{"compound": "MgGeH6", "space_group": "R-3", "method": "DFT-PBEsol", "volume of the conventional unit cell (hexagonal axes, Z = 3) [Å³]": 208.7}
{"compound": "Sr2Mg4Ga3Al", "space_group": "P-4m2", "method": "DFT-r2SCAN", "unit-cell volume [Å³]": 244.7, "number of formula units Z": 1}